First-principles data

[HSE06] monoclinic Mg₂TaNbN₄ in P2/m, #10: calculated band gap = 0.0 eV